Computed values

Crystal & Space group & Method & Unit cell volume (Z = 2) [Å³] & Volume per atom [Å³] \\
\hline
monoclinic Sn2Ge5Se7 & C2/m, No. 12 & DFT-LDA & 630.7 & 22.52 \\